Computed values

Task: estimate the r²SCAN result for Ga4Ti2Ho [I4/mmm, tetragonal].
Answer: Curie Weiss temperature without 4f moments 263 K

Q: What does r²SCAN give for praseodymium ruthenate pyrochlore?
A: The Curie Weiss temperature without 4f moments is -504 K.